DFT results

Q: What does r2SCAN give for Mo4Sc (I4/m)?
A: The Vzz(Sc) is 1.11 ×10²¹ V/m², the EFG asymmetry (Sc) is 0.00, the magnitude of the Sc quadrupole coupling constant is 5.89 MHz, the highest pure quadrupole resonance frequency of scandium is 1.26 MHz, the Vzz(Mo) is 4.62 ×10²¹ V/m² and the EFG asymmetry (Mo) is 0.71.

Task: estimate the MACE-MPA-0 (machine-learned potential) result for Pb2Ca2Te3S (I4/mmm).
Answer: mean atomic volume 32.4 Å³/atom

Q: What does r2SCAN+rVV10 give for InLa4Te2Se (P2/m)?
A: The single-crystal elastic constant C11 is 93.4 GPa, the single-crystal elastic constant C12 is 33.8 GPa, the single-crystal elastic constant C13 is 42.8 GPa, the single-crystal elastic constant C22 is 84.4 GPa, the single-crystal elastic constant C23 is 50.1 GPa and the single-crystal elastic constant C33 is 80.7 GPa.

Q: What does r2SCAN+rVV10 give for AlScZnMgS5(01-12) (P3m1)?
A: The surface energy per unit area is 0.73 J m-2.

Q: What does r2SCAN give for Cu2YAs2 (P-3m1)?
A: The mean atomic volume is 18.6 Å³/atom.

Q: What does r2SCAN+D3(BJ)-ATM give for the neutral As vacancy (site 1 of 2) in BiY4As2Se (P2/m) (32-site supercell)?
A: The density of states N(E) averaged over approximately EF ± 0.4 eV is 0.304 states/eV per atom.

Q: What does r2SCAN+SOC give for AlGaInSb3 (Imm2) (remark: The undoped crystal's own electrons and holes change the coefficient by 10 μV/K or more up to 10¹⁸ per cm³ at 600 K and up to 10¹⁹ at 900 K, and the second set's often at heavier doping and lower temperature too. Those values, of which some even have their sign reversed, hang on the gap, and on giving electrons and holes the same relaxation time. r2SCAN usually makes a gap too narrow. HSE06 gives these bands a gap of 0.72 eV)?
A: The intrinsic c-axis thermopower at room temperature is -515 μV/K, the intrinsic c-axis thermopower at 600 K is -226 μV/K and the intrinsic c-axis thermopower at 900 K is -136 μV/K.

Task: estimate the r2SCAN result for GaAu4Cu4 (I4/mmm).
Answer: absorptive part of the interband relative permittivity at 0.5 eV 107, absorptive part of the interband relative permittivity at 0.75 eV 48, absorptive part of the interband relative permittivity at 1 eV 19, absorptive part of the interband relative permittivity at 1.25 eV 12, absorptive part of the interband relative permittivity at 1.5 eV 6.1 and absorptive part of the interband relative permittivity at 2 eV 5.8

Task: estimate the RPBE result for In3Au2Sc3 (P-62m) (remark: +2.37 eV on another face).
Answer: E_ads(C) from RPBE 2.87 eV

Q: What does PET-OMAD-S+D3(BJ) (machine-learned potential) give for K3SbS2Se2 (Fmm2)?
A: The formation energy per atom is -0.93 eV atom⁻¹.

Q: What does SG4 give for the neutral Rh vacancy in RhZnLaGe2 (I-4m2) (25-site supercell)?
A: The density of states N(E) averaged over approximately EF ± 0.4 eV is 0.438 states/eV per atom.

Task: estimate the r2SCAN+rVV10 shifted to the HSE06 gap result for Ag2InGaSe4 (I-4).
Answer: n(E ⊥ c) at 589 nm 2.98 and refractive index nc at 589 nm 2.86

Q: What does HSE06 give for MnCuSm2O6 (P21/c) (remark: 4f levels left out)?
A: The computed lowest direct bandgap is 2.98 eV.

Task: estimate the r2SCAN+rVV10 result for AlGa3Sb4 (P-43m).
Answer: B0 56 GPa

Task: estimate the r2SCAN result for Al3Te5 (P21).
Answer: computed lowest direct bandgap 0.99 eV

Q: What does PBEsol give for RuRh2Pt (I-4m2)?
A: The lowest optical phonon frequency at Γ (imaginary shown as negative) is 165.8 cm-1.